## Nowotny–Juza LiCdAs
DFT-r2SCAN results
dimensionless Fröhlich hole–LO-phonon coupling strength: 0.45
electron Fröhlich coupling constant: 0.15

## Sr3SiO in Pnma
DFT-r2SCAN results
dimensionless Fröhlich hole–LO-phonon coupling strength: 0.52
electron Fröhlich coupling constant: 0.45